Computed values

compound & space group & method & log moment slope with log volume & hydrostatic bulk modulus [GPa] \\
\hline
Sr2FeTaO6 & Fm-3m & r2SCAN+U & 0.04 & 176 \\
Hf$_3$Fe$_8$Ge & R3m & r²SCAN & 1.04 & 155 \\
MgTi$_3$ & P$\bar{6}$m2 & r²SCAN & 10.0 & 80.1 \\
Sc2TiZnC & P4/mmm & r²SCAN & 3.69 & 114 \\
Co$_4$MnSe$_8$ & F$\bar{4}$3m & r²SCAN & 0.78 & 67.4 \\
Cr2Ni3B6 & Amm2 & r²SCAN & 16.7 & 249 \\
Ni$_5$PdPt$_4$ & P4/mmm & r²SCAN & 0.97 & 222 \\
MnCuP & Pnma & r²SCAN & 0.58 & 100 \\